DFT results

We ran rVV10 on In4Se3S (Pm, No. 6) and found that its volume of the conventional unit cell is 240.5 Å³ and its number of formula units Z is 1.
We ran PBEsol on Na2Sr2Hg (I4/mmm, No. 139) and found that its volume of the conventional unit cell is 366.7 Å³ and its number of atoms in the cell is 10.
When SrMgO2 (P4/nmm, No. 129) is calculated with HSE06, the volume of the unit cell is 109.5 Å³ and the number of atoms in the cell is 8.
We ran PBEsol+D3(BJ) on CsBC (P-6m2, No. 187) and found that its cell volume (3 atoms) is 42.71 Å³.
When LiNbF3 (R-3) is calculated with PBEsol, the unit-cell volume (hexagonal axes) is 314.8 Å³, the number of atoms in the cell is 30 and the volume per atom is 10.49 Å³.
We ran PBEsol on VCrMnGe (F-43m, No. 216) (remark: doubtful) and found that its cell volume V is 191.1 Å³, its number of formula units Z is 4 and its volume per atom is 11.94 Å³.
When LaPd4In2 (I4/mmm) is calculated with r²SCAN, the unit cell volume (14 atoms) is 269.7 Å³.
When NaMoSbO6 (Ima2, No. 46) is calculated with r2SCAN+U, the unit-cell volume (Z = 4) is 549.0 Å³.